[PBE0] KIF4 (P2/c, monoclinic): unit cell volume = 250.2 Å³, number of formula units Z = 2, volume per atom = 20.85 Å³
[BEEF-vdW] NbWSiC3 (P3m1, trigonal): unit cell volume = 75.15 Å³, number of formula units Z = 1
[r2SCAN] rubidium sodium lutetium fluoride Rb2NaLuF6 (I4/m, tetragonal): cell volume V (Z = 2) = 335.8 Å³
[PBEsol] CeRuAsO (P4/nmm, tetragonal): unit cell volume = 130.2 Å³, number of formula units Z = 2, volume per atom = 16.27 Å³
[PBEsol] chromium telluride CrTe (I-4m2, tetragonal) (remark: not the ground state): unit cell volume (Z = 2) = 100.4 Å³
[HSEsol] AlB2-type CrB2: cell volume V (Z = 1) = 23.25 Å³
[PBEsol] Pb2SbNbO6 (Pmm2): unit-cell volume (Z = 1) = 163.3 Å³
[vdW-DF2] LiNiPO4 (Pnma, orthorhombic): cell volume = 294.3 Å³, number of formula units Z = 4
[LDA] InAlAsSb (P2221, orthorhombic): unit-cell volume = 222.1 Å³, number of atoms in the cell = 8, volume per atom = 27.76 Å³
[OFR2] magnesium antimonide Mg7Sb (P-6m2, hexagonal): unit cell volume = 176.2 Å³, number of formula units Z = 1
[PET-OMAD-S (machine-learned potential)] rhombohedral PbZrO3 (R3c, rhombohedral): cell volume (hexagonal axes, Z = 6) = 425.6 Å³, volume per atom = 14.19 Å³
[r²SCAN+rVV10] barium strontium gold arsenide BaSrAu2As2 (Pmma, orthorhombic): volume of the conventional unit cell = 308.8 Å³, number of atoms in the cell = 12
[PET-OMAD-S (machine-learned potential)] WN (Pnma): volume of the conventional unit cell = 80.35 Å³, number of formula units Z = 4
[r²SCAN+U] lanthanum manganese vanadium oxide La2MnVO6 (C2/m, monoclinic): unit cell volume = 249.2 Å³, number of formula units Z = 2, volume per atom = 12.46 Å³
[optB86b-vdW] AlGeTe2 (R-3m): volume of the unit cell (hexagonal axes) = 308.9 Å³, number of atoms in the cell = 12
[rVV10] Zr2PtS2Se4 (P3m1, trigonal): unit cell volume = 213.0 Å³, number of atoms in the cell = 9, volume per atom = 23.67 Å³
[r2SCAN] Ti2Ni2GeSi (P21/m, monoclinic): unit cell volume = 160.3 Å³, number of formula units Z = 2, volume per atom = 13.35 Å³
[PBEsol] SnGeO4 (I41md, tetragonal): unit cell volume = 260.2 Å³, number of formula units Z = 4
[PET-OMAD-S (machine-learned potential)] MoTiSiGe3 (C2, monoclinic): unit cell volume (Z = 2) = 176.7 Å³
[MACE-MPA-0 (machine-learned potential)] tantalum iridium oxide TaIr3O8 (R-3, rhombohedral): unit cell volume (hexagonal axes) = 374.5 Å³, number of formula units Z = 3
[r²SCAN+rVV10] rubidium thallium chloride Rb2TlCl3 (Immm, orthorhombic): unit cell volume (Z = 2) = 408.1 Å³
[HSEsol] Ta6CN5 (Amm2, orthorhombic): volume of the unit cell = 268.6 Å³, number of atoms in the cell = 24, volume per atom = 11.19 Å³
[PBEsol] Ba2Na2Te2Se (C2/m, monoclinic): unit cell volume = 511.5 Å³, number of formula units Z = 2
[r²SCAN+U+rVV10] holmium cobalt iron chloride HoCoFeCl7 (P-1, triclinic): conventional cell volume (40 atoms) = 1038 Å³
[MACE-MPA-0+D3(BJ) (machine-learned potential)] fergusonite LaNbO4 (C2/c): volume of the unit cell = 336.6 Å³, number of atoms in the cell = 24
[r2SCAN] intermetallic Sr2IrZn2 (C2/m, monoclinic): cell volume (20 atoms) = 509.8 Å³
[PBE] manganese fluoride Mn3F8 (P-1, triclinic): unit-cell volume (11 atoms) = 155.0 Å³, volume per atom = 14.09 Å³
[LDA] Pd2PtTe6 (R-3): unit cell volume (hexagonal axes) = 638.8 Å³, number of atoms in the cell = 27
[vdW-DF2] intermetallic La5In (P4/mmm, tetragonal): cell volume = 231.9 Å³, number of atoms in the cell = 6
[r2SCAN] intermetallic Fe7Co (Im-3m, cubic): volume of the conventional unit cell = 184.8 Å³, number of formula units Z = 2
[r2SCAN] barium lead manganese oxide BaPbMnO4 (I4mm, tetragonal): unit-cell volume (14 atoms) = 198.0 Å³
[r2SCAN] intermetallic ScZrPtCu (F-43m, cubic): unit cell volume (Z = 4) = 283.4 Å³